According to GGA-PBEsol, trigonal K₆OSe₂ (space group P3̄m1) has a cell volume (Z = 1) of 251.9 Å³.
At the r²SCAN level, Ti3B2 (space group P4/mbm) shows a cell volume of 118.3 Å³ and a number of formula units Z of 2.
At the LAK level, wolframite-type gallium tantalate (space group P2/c) shows a cell volume of 130.6 Å³ and a number of atoms in the cell of 12.
According to r²SCAN, MoWOsTe4 (space group P-1) has a cell volume (14 atoms) of 364.6 Å³.
At the r²SCAN level, monoclinic Cu₃In₃Ta₂S₈ (space group C2) shows a cell volume (Z = 2) of 815.4 Å³.
According to PET-MAD-S 1.6 (machine-learned potential), tetragonal Pb₃Mg₃S₂Se₄ (space group P4mm) has a cell volume of 296.7 Å³ and a number of formula units Z of 1.
According to r²SCAN, orthorhombic strontium zinc oxide (space group Pnma) has a cell volume of 220.0 Å³ and a number of formula units Z of 4.
According to PET-MAD-S 1.6 (machine-learned potential), low cristobalite (silica) has a cell volume of 172.4 Å³ and a number of formula units Z of 4.